Calculated properties

Crystal  Space group  Functional  Shear modulus [GPa]  Young's modulus [GPa]  Poisson's ratio σ  Theoretical density [g/cc]  B [GPa]  Ranganathan–Ostoja-Starzewski anisotropy index
monoclinic Al2In3La2  C2/m  DFT-r2SCAN  35.8  89.5  0.25  6.20  58.6  0.44